First-principles data

formula & space group & functional & result \\
\hline
SrAu$_{6}$Si & R$\bar{3}$m & r2SCAN+SOC & unit cell volume (hexagonal axes) 512.0 Å³; number of atoms in the cell 24 \\
rocksalt zinc oxide & - & PW91 & cell volume V 80.53 Å³; number of atoms in the cell 8 \\
Cs$_{2}$MgGe$_{3}$Se$_{8}$ & P2$_{1}$2$_{1}$2$_{1}$ & DFT (LDA) & cell volume (Z = 4) 1589 Å³; volume per atom 28.37 Å³ \\
CsDyMgSe$_{3}$ & Cmcm & DFT-r2SCAN & unit cell volume 762.7 Å³; number of atoms in the cell 24 \\
GaTeBr$_{3}$Cl$_{4}$ & P3 & r2SCAN+D4 & unit cell volume 335.4 Å³; number of atoms in the cell 9 \\
NbZrTaS6 & P3m1, no. 156 & DFT-PBE & volume of the unit cell 162.5 Å³; number of formula units Z 1 \\
Ca2YAu3 & Cmmm & PET-OMAD-S (machine-learned potential) & cell volume V (Z = 2) 271.1 Å³ \\
VIn4 & Im-3m & MACE-MPA-0 (machine-learned potential) & cell volume 250.4 Å³; number of atoms in the cell 10 \\
WZ indium phosphide & - & SevenNet-0 (machine-learned potential) & unit-cell volume (Z = 2) 105.4 Å³; volume per atom 26.35 Å³ \\
Nb$_{2}$Mn$_{3}$Sn & R$\bar{3}$m & r2SCAN+rVV10 & volume of the conventional unit cell (hexagonal axes, Z = 3) 279.6 Å³ \\
N$_{2}$S$_{3}$O & Cc & r2SCAN+D3(BJ) & unit-cell volume (24 atoms) 439.8 Å³; volume per atom 18.32 Å³ \\
IrCuAl$_{2}$ & P6$_{3}$mc & MACE-MPA-0 (machine-learned potential) & volume of the unit cell 118.4 Å³; number of atoms in the cell 8 \\